DFT-LDA run on Sr2ZrTiO6 (P4mm, No. 99) finished: volume of the conventional unit cell = 127.4 Å³, number of formula units Z = 1
DFT (PBE) run on α-NbPd3 finished: volume of the conventional unit cell (Z = 2) = 124.6 Å³, volume per atom = 15.58 Å³
DFT (PBEsol) run on Co2NiGe2 (R3m, No. 160) finished: volume of the conventional unit cell (hexagonal axes) = 174.9 Å³, number of atoms in the cell = 15, volume per atom = 11.66 Å³
r2SCAN meta-GGA run on Hg4SSe2Te (R3m, No. 160) finished: volume of the conventional unit cell (hexagonal axes) = 721.7 Å³, number of atoms in the cell = 24
PET-OMAD-S (machine-learned potential) run on Sr4BiAs (Cmcm, No. 63) finished: volume of the conventional unit cell (Z = 4) = 835.1 Å³
DFT (PBEsol) run on PdNiGe (P63/mmc) finished: volume of the conventional unit cell (6 atoms) = 79.45 Å³
DFT-LDA run on InGa3N4 (Pm, No. 6) finished: volume of the conventional unit cell = 97.35 Å³, number of formula units Z = 1
SevenNet-0 (machine-learned potential) run on Ba2SrMg (P4/mmm) finished: volume of the conventional unit cell (Z = 1) = 202.4 Å³
HSE06+D3 run on Sb4TeSe3Cl4 (P3m1) finished: volume of the conventional unit cell = 361.3 Å³, number of atoms in the cell = 12, volume per atom = 30.11 Å³
r2SCAN meta-GGA run on MgInAlSe4 (I-4) finished: volume of the conventional unit cell = 384.8 Å³, number of atoms in the cell = 14
DFT-LDA run on Na2RbPS4 (I-42m, No. 121) finished: volume of the conventional unit cell (16 atoms) = 383.8 Å³
r2SCAN meta-GGA run on AsAuF6 (Fm-3m, No. 225) finished: volume of the conventional unit cell (32 atoms) = 596.0 Å³
HSE06 hybrid DFT run on SrRu2As2 (I4/mmm, No. 139) finished: volume of the conventional unit cell (Z = 2) = 194.1 Å³
r2SCAN meta-GGA run on MnPtSb6 (C2/m) finished: volume of the conventional unit cell = 852.5 Å³, number of formula units Z = 4
DFT-LDA run on TiMoW2Fe8 (P3m1, No. 156) finished: volume of the conventional unit cell = 137.0 Å³, number of formula units Z = 1, volume per atom = 11.42 Å³
r2SCAN meta-GGA run on Ir5Pt (Cmmm) finished: volume of the conventional unit cell (12 atoms) = 172.7 Å³
DFT-LDA run on SrS6 (C2/c) finished: volume of the conventional unit cell = 625.3 Å³, number of formula units Z = 4
r2SCAN meta-GGA run on CeCo2Si2 (I4/mmm, No. 139) finished: volume of the conventional unit cell (10 atoms) = 152.5 Å³
rev-vdW-DF2 run on Bi5SbTe2S7 (Cm) finished: volume of the conventional unit cell = 834.7 Å³, number of formula units Z = 2, volume per atom = 27.82 Å³
HSE12s run on InGa6N4As3 (R3m, No. 160) finished: volume of the conventional unit cell (hexagonal axes) = 687.6 Å³, number of atoms in the cell = 42
DFT (PBEsol) run on RhPtPd2Ga2 (Pmc21, No. 26) finished: volume of the conventional unit cell (12 atoms) = 170.5 Å³, volume per atom = 14.21 Å³
r2SCAN meta-GGA run on Ta2ON2 (Pbca, No. 61) finished: volume of the conventional unit cell = 466.8 Å³, number of formula units Z = 8, volume per atom = 11.67 Å³
HSE06 hybrid DFT run on VPd3 (R-3m, No. 166) (remark: doubtful) finished: volume of the conventional unit cell (hexagonal axes, 12 atoms) = 178.5 Å³
DFT (PBE) run on AlMoN2 (P63/mmc, No. 194) finished: volume of the conventional unit cell (Z = 2) = 76.09 Å³